DFT results

With N12, we obtain for Pb₃Cd₂S₅ (space group #12) (remark: doubtful: it includes the strain energy of another functional's geometry) a ΔEf of -0.40 eV/atom.